Calculated properties

With derived from the RPA on a second structure type (on r²SCAN's orbitals), we obtain for NaSbSr in F-43m, No. 216 (type: ZrBeSi) an absolute RPA energy difference from the ZrBeSi-type form of 15 meV per atom.